First-principles data

| Compound | Symmetry | Method | Remark | Magnetic moment [μB/formula unit] |
|---|---|---|---|---|
| RhPt₁₂In₃ | P4/mmm | r²SCAN | - | 2.37 |
| RhAl₃ | P6₃/mmc | r²SCAN | - | 0.00 |
| Ni₃Cu | I4/mmm | LDA | - | 1.41 |
| Ca₃NiMnO₆ | R3̄c | PBEsol | not the ground state | 5.00 |
| MnSn₄Te₅ | I4 | revTPSS | other calculations of this phase find no net moment | 5.0 |
| Rb₂LiScBr₆ | Fm3̄m | r²SCAN | - | 0.00 |
| ZrV2O4 | Fd-3m | r²SCAN+U | - | 0.00 |
| ZrFe₂Sb | P6₃/mmc | r²SCAN+rVV10 | not the ground state | 4.13 |